1. AgMgGd (P-62m): r²SCAN electric field gradient V$_{zz}$ at Gd 4.95 ×10²¹ V/m², quadrupole asymmetry parameter for gadolinium 0.19, Gd NQCC (absolute value) 152 MHz, highest-frequency Gd NQR line 76.5 MHz, electric field gradient V$_{zz}$ at Mg -0.34 ×10²¹ V/m², quadrupole asymmetry parameter for magnesium 0.15
2. MnCeK$_{2}$O$_{4}$ (P2/m): r2SCAN+U ratio of bulk to shear moduli (K/G) 2.12, longitudinal sound velocity 5.50 km/s, shear wave velocity 2.96 km/s, mean sound velocity v$_{m}$ 3.30 km/s, θ$_{D}$ 394 K, minimum phonon thermal conductivity 1.0 W/(m·K)
3. Y$_{2}$B$_{3}$C (Pmm2): r²SCAN number of electrons in occupied 4d states per Y atom 2.1, occupied Y 4d band center relative to the Fermi level -3.04 eV, number of electrons in occupied 2p states per B atom 2.4, occupied B 2p band center relative to the Fermi level -3.81 eV, number of electrons in occupied 2p states per C atom 3.2, occupied C 2p band center relative to the Fermi level -4.64 eV
4. PbRbIO$_{6}$(10-12) (P6$_{3}$22), O termination above O and 2 O, from the bulk band edges: r²SCAN surface electron affinity (EA) 5.56 eV